Simulation summary

compound & space group & theory & result \\
\hline
KMnCrSe3 & P2_1/m & DFT-r2SCAN & K 3p electron count per atom (filled states) 6.0; mean energy of the filled potassium 3p states measured from the valence band edge -14.22 eV; Mn 3d electron count per atom (filled states) 5.4; mean energy of the filled manganese 3d states measured from the valence band edge -2.97 eV; Cr 3d electron count per atom (filled states) 4.7; mean energy of the filled chromium 3d states measured from the valence band edge -2.14 eV \\
NaSn(C2O4)F·H2O & P-1 & r2SCAN+rVV10 & Sn 5s electron count per atom (filled states) 1.7; mean energy of the filled tin 5s states measured from the valence band edge -3.50 eV; Sn 5p electron count per atom (filled states) 1.1; mean energy of the filled tin 5p states measured from the valence band edge -3.27 eV; H 1s electron count per atom (filled states) 0.4; mean energy of the filled hydrogen 1s states measured from the valence band edge -7.29 eV \\